Calculated properties

Within r2SCAN+rVV10, C6H5O3N in P21 is found to have an electric field gradient (EFG) V_zz at nitrogen nuclei of 1.97 ×10²¹ V/m², an asymmetry parameter η of the N EFG tensor of 0.82, an absolute value of eQV_zz/h at the nitrogen nucleus of 0.971 MHz and a highest NQR transition frequency for N of 0.927 MHz.